Computed values

- Sr<sub>2</sub>BaO<sub>3</sub> (space group P-3m1): r²SCAN with HSE06 band edges (remark: only lower bounds) p-type pinning energy E<sub>pin</sub>(p) − E<sub>VBM</sub> 0.42 eV, n-type doping limit below the CBM -0.17 eV